{"formula": "cubic perovskite BaMoO3", "sg": "No. 221", "case": "[001] axis strained by +1%, remaining dimensions unchanged", "xc": "PET-OMat-S (machine-learned potential)", "lowest zone-centre optic mode frequency (negative when imaginary) [cm-1]": 122.4}
{"formula": "BaAg2Pd", "sg": "No. 63", "xc": "r2SCAN", "volume per atom [Å^3/atom]": 24.9}
{"formula": "YZrB4", "sg": "No. 71", "xc": "r2SCAN", "E_form [eV/atom]": -0.82}
{"formula": "ZrPdCuSi2", "sg": "I-4m2", "xc": "r2SCAN", "E_form [eV/atom]": -0.70}
{"formula": "KBaPuBr6", "sg": "No. 102", "xc": "r²SCAN+U", "local magnetic moment on Pu [μB]": 4.82}
{"formula": "C14H12BrClOS", "sg": "No. 1", "xc": "r²SCAN+rVV10", "volume per atom [Å^3/atom]": 11.1}
{"formula": "K2HgPo2", "sg": "No. 72", "xc": "r²SCAN+rVV10", "E_hull [meV/atom]": 0.0, "cohesive energy Ec [eV/atom]": 2.24, "ρ_calc [g/cc]": 5.79, "ΔHf (incl. SOC) [eV/atom]": -0.706}
{"formula": "Hf2Pd2AlBi", "sg": "No. 122", "case": "CB electrons", "xc": "r²SCAN+SOC", "remark": "The undoped crystal's own electrons and holes change the coefficient by 10 μV/K or more up to 10¹⁹ per cm³ at 600 K and up to 10²⁰ at 900 K, and the second set's often at heavier doping and lower temperature too. Those values hang on the gap, and on giving electrons and holes the same relaxation time. HSE06 gives these bands a gap of 0.56 eV", "Seebeck coefficient S at T = 900 K and doping concentration 1e+18 cm⁻³ [uV/K]": -106, "Seebeck coefficient S at T = 900 K and doping concentration 1e+19 cm⁻³ [uV/K]": -194, "Seebeck coefficient S at T = 900 K and doping concentration 1e+20 cm⁻³ [uV/K]": -270, "Seebeck coefficient S at T = 900 K and doping concentration 1e+21 cm⁻³ [uV/K]": -124}